DFT results

At the r2SCAN meta-GGA level, Al₂La₃Ba (Pmc2₁, orthorhombic) shows an energy above hull of 94 meV/atom, a cohesive energy of 3.73 eV/atom, a states at Fermi level of 0.90 per eV per atom, an unenhanced Sommerfeld coefficient of 12.72 mJ/(mol K²) and a density of 5.17 g/cm³. At the r²SCAN+rVV10, harmonic level, Mg₃B₄O (R-3m, rhombohedral) shows a ratio of the lowest phonon gap's upper edge to its lower (1 if there is no gap) by r2SCAN of 1, a zero-point energy by r2SCAN of 86.3 meV per atom and a vibrational entropy at 298 K by r2SCAN of 96.8 J/(mol K). According to PBEsol+DMFT, Mo₂CrW₂ZrN₆ (P312, trigonal) has an electronic heat capacity coefficient γ of 18.29 mJ/(mol K²). According to r2SCAN meta-GGA, Al₃PtMg₂CaGe₂ (Amm2, orthorhombic) has an energy above hull of 39 meV/atom, a cohesive energy of 3.91 eV/atom, a states at Fermi level of 0.24 per eV per atom, an unenhanced Sommerfeld coefficient of 5.13 mJ/(mol K²), a density of 5.13 g/cm³ and a formation energy with spin-orbit coupling of -0.609 eV/atom. At the r2SCAN meta-GGA level, RhRuTaGe (I-4m2, tetragonal) shows an energy above hull of 50 meV/atom, a cohesive energy of 6.37 eV/atom, a states at Fermi level of 0.21 per eV per atom, an unenhanced Sommerfeld coefficient of 1.92 mJ/(mol K²), a density of 12.93 g/cm³ and a formation energy with spin-orbit coupling of -0.482 eV/atom. According to DFT (PBEsol), AlIn₂YN₄ (I-4, tetragonal) has a lowest optical phonon at the zone centre (negative if imaginary) of 132.0 cm⁻¹, a mean electronic relative permittivity of 6.816, a mean linear thermal expansion coefficient at 300 K of 3.450 10⁻⁶/K, a mean Grüneisen parameter at 300 K of 0.686, a heat capacity at constant pressure at 300 K of 151.36 J/(mol K) and an entropy at 298.15 K of 157.92 J/(mol K). According to r2SCAN meta-GGA, RhRu₄Ta₅ (P4/mmm, tetragonal) has an energy above hull of 75 meV/atom, a cohesive energy of 7.41 eV/atom, a states at Fermi level of 0.76 per eV per atom, an unenhanced Sommerfeld coefficient of 18.0 mJ/(mol K²), a density of 14.84 g/cm³ and a formation energy with spin-orbit coupling of -0.381 eV/atom. According to r²SCAN+rVV10, TiH2Se2 (C2/m) has an energy above hull of 23 meV/atom, a cohesive energy of 3.76 eV/atom, a states at Fermi level of 0.13 per eV per atom, an unenhanced Sommerfeld coefficient of 1.55 mJ/(mol K²) and a density of 3.61 g/cm³. According to r2SCAN meta-GGA, Zn₃Ta₄Y₂C₃ (C2/c, monoclinic) has an energy above hull of 36 meV/atom, a cohesive energy of 6.17 eV/atom, a states at Fermi level of 0.39 per eV per atom, an unenhanced Sommerfeld coefficient of 11.2 mJ/(mol K²), a density of 10.08 g/cm³ and a formation energy with spin-orbit coupling of -0.565 eV/atom. According to r²SCAN+U, quasi-harmonic to first order, at constant pressure, with the electrons' part, if any, double perovskite TiMnLa₂O₆ has a heat capacity at constant pressure at 300 K by r2SCAN+U of 208 J/(mol K). According to r²SCAN+U, CuFeP₂O₈ (P1, triclinic) has an energy above hull of 113 meV/atom, a states at Fermi level of 0.14 per eV per atom, an unenhanced Sommerfeld coefficient of 4.1 mJ/(mol K²) and a density of 3.64 g/cm³. According to r²SCAN+U, MoLa₃O₇ (P2₁2₁2₁, orthorhombic) has a vibrational entropy (50 K) of 21 J/(mol K), a vibrational entropy (100 K) of 72 J/(mol K), a vibrational entropy (200 K) of 174 J/(mol K), a vibrational entropy (298 K) of 256 J/(mol K), a vibrational entropy (600 K) of 429 J/(mol K) and a vibrational entropy (1000 K) of 564 J/(mol K).